Calculated properties

## Bi2Pb5Te8 (1 1 -1) (C2/m)
r2SCAN+rVV10 results
surface energy γ: 0.32 J/m^2

## titanium monosilicide (TiSi) (Cmmm), (1 0 0) face, 12.6 Å thick film
rVV10 results
surface energy γ: 1.71 J/m^2

## CmCl3 (P63/m), (0001) surface, 10.3 Å film
PBEsol results
surface energy γ: 0.40 J/m^2

## tetragonal silver tantalate (1 0 0), 5.5 Å thick film
MACE-MPA-0+D3(BJ) (machine-learned potential) results
surface energy γ: 1.04 J/m^2

## iridium triarsenide (IrAs3) (Im-3), (1 0 0) face
r2SCAN results
surface energy γ: 1.38 J/m^2

## VHfO4 (0 1 0) (C2/m), terminated by VHfO4 over VHfO4
r2SCAN+U results
surface energy γ: 1.05 J/m^2

## stage-1 rubidium graphite (0 0 1)
r2SCAN results
surface energy γ: 0.19 J/m^2

## TaFeGe (Pnma), (010) surface, 7.6 Å film
PBEsol results
surface energy γ: 2.58 J/m^2

## FeBaF4 (1 0 0) (Cmc21), terminated by FeBaF4 over FeBaF4
r2SCAN+U results
surface energy γ: 0.57 J/m^2

## ZrSeS2 (P21/m), (001) surface, ending in 2 S over Zr
r2SCAN+rVV10 results
surface energy γ: 0.16 J/m^2

## Pr9Ga4 (I4/m), (100) surface, ending in half a plane of Pr over Pr and PrGa
r2SCAN results
surface energy γ: 0.94 J/m^2

## FePd2Ni6 (C2/m), (100) surface, 10.2 Å film
rev-vdW-DF2 results
remark: doubtful: it includes the strain energy of another functional's geometry
surface energy γ: 2.61 J/m^2